- Fe2Co3Ir7 in Cmmm: PBEsol cell volume V (Z = 2) 303.8 Å³, volume per atom 12.66 Å³
- LiCaP in Pnma: r2SCANh cell volume V (12 atoms) 279.6 Å³